Within DFT (LDA), Ba2NiIr (Amm2) is found to have a unit cell volume (8 atoms) of 213.8 Å³ and a volume per atom of 26.72 Å³.
Ni3Si (Pm-3m) was studied in PW91, where its unit cell volume (Z = 1) equals 43.26 Å³ and its volume per atom equals 10.81 Å³.
Pd2NiSi4 (C2/m) was studied in hybrid DFT (HSE06), where its unit cell volume equals 205.4 Å³ and its number of atoms in the cell equals 14.
NaLiTaNbO6 (R3) was studied in DFT (LDA), where its unit cell volume (hexagonal axes) equals 328.1 Å³, its number of formula units Z equals 3 and its volume per atom equals 10.94 Å³.